First-principles data

Calculations on a-Si:H (12 at.% H, ρ = 2.258 g/cm³) with r²SCAN+rVV10 (remark: a learned potential made the glass) yield a Young's modulus (Y) of 104.321 GPa, a mean coordination number (MCN) of 4.007, an average nearest-neighbor bond length of 2.347 Å, a formation energy of 0.240 eV per atom and a calculated pressure of 1.569 GPa.